Computed values

HSE run on Li₂CdSiO₄(110) (Pmn2₁), Cd-terminated, with O beneath, from the bulk band edges finished: E_vac − E_CBM = 2.0 eV
HSE run on In3GaS4 (P2/m), Se substituting for S (site 1 of 4), 1 in 16 (remark: doubtful: it includes the strain energy of another functional's geometry) finished: substitution energy E_sub = 0.1 eV
r2SCAN+rVV10 run on Ba(OH)2·H2O (Pmc21), (120) surface, ending in H over half a plane of O2H2, half a plane of O2H2, O, Ba, H and H, from the bulk band edges finished: E_vac − E_CBM = 0.8 eV
r²SCAN run on Li₂MnSiSe₄ (I4̄) finished: magnetization M = 0.0 Bohr magnetons per atom
r²SCAN run on La2ScGe2 (Immm) finished: elastic shear modulus = 44.2 GPa, elastic modulus = 108 GPa, Poisson's ratio (μ) = 0.22, calculated density = 5.85 g/cm3, K = 65.0 GPa, universal elastic anisotropy index = 0.20
r2SCAN+rVV10 with HSE06 band edges run on InSiSe₃ (P3̄1m), F(Se), growth conditions giving the lowest defect formation energy finished: formation energy E_f of the defect with charge +1 for a Fermi level at the top of the valence band = -0.16 eV, formation energy E_f of the defect with charge -1 for a Fermi level at the top of the valence band = 2.80 eV
SCAN+rVV10 run on SrCaP₄O₈ (Cm) finished: optical transition energy (median) = 8.302 eV
r2SCAN + spin-orbit coupling run on Sn₅TeS₄ (C2/m) (remark: The undoped crystal's own electrons and holes change the coefficient by 10 μV/K or more up to 10¹⁹ per cm³ at 300 K, up to 10¹⁹ at 600 K and up to 10²⁰ at 900 K, and the second set's often at heavier doping and lower temperature too. Those values hang on the gap, and on giving electrons and holes the same relaxation time. r2SCAN can close a real gap. HSE06 gives these bands no gap) finished: intrinsic thermopower along the third most conductive direction at 600 K = -36 μV K⁻¹, intrinsic thermopower along the third most conductive direction at 900 K = -24 μV K⁻¹
r²SCAN run on Sc4O5 (I4/m) finished: formation energy per atom = -3.5 eV per atom
r²SCAN run on SrPd(SeO₃)₂ (C2/c) finished: hull distance = 0.0 meV per atom, energy of cohesion = 4.19 eV per atom, calculated density = 4.68 g/cm3
r²SCAN run on Ba₅InGe₂ (I4/mcm) finished: elastic shear modulus = 13.5 GPa, elastic modulus = 33.8 GPa, Poisson's ratio (μ) = 0.25, calculated density = 4.76 g/cm3, K = 22.6 GPa, universal elastic anisotropy index = 0.13
r²SCAN run on La₂Co₂SnSi (P4mm) finished: bare plasma frequency ω_pl = 2.54 eV, rms Fermi velocity ⟨v_F²⟩^(1/2) = 3.13 ×10⁵ m/s, λ × ρ_0 = 26.4 ×10⁻¹⁶ Ω m², lowest Drude plasma frequency = 1.42 eV, plasma frequency along the direction where it is highest = 2.94 eV, resistivity–mean free path product along the best axis = 20.1 ×10⁻¹⁶ Ω m²
HSE run on Rb₂CaCrCl₆ (I4/mmm) finished: highest Cr on-site moment magnitude within atom-centered spheres = 3.45 Bohr magnetons
r²SCAN run on Hf₂GaN (R3̄m) finished: Re(ε) at 633 nm = -0.38, imaginary part of the relative permittivity at 633 nm = 24
r²SCAN run on VCrAlC (R3m) finished: electric field gradient (EFG) V_zz at carbon nuclei = 0.40 ×10²¹ V/m², asymmetry parameter of the electric field gradient at C = 0.59
HSE06 + spin-orbit coupling run on rock-salt SrS (Fm-3m), electrons finished: thermoelectric power at 600 K and a carrier density of 1e+18 cm⁻³ = -583 μV K⁻¹, thermoelectric power at 600 K and a carrier density of 1e+19 cm⁻³ = -386 μV K⁻¹, thermoelectric power at 600 K and a carrier density of 1e+20 cm⁻³ = -197 μV K⁻¹, thermoelectric power at 600 K and a carrier density of 1e+21 cm⁻³ = -60 μV K⁻¹